DFT results

Formula & Space group & Method & Theoretical band gap [eV] \\
\hline
AuCl$_{2}$ (gold chloride) & No. 2 & HSE & 1.48 \\
K$_{5}$Nb$_{4}$SbO$_{15}$ & No. 8 & HSE & 3.46 \\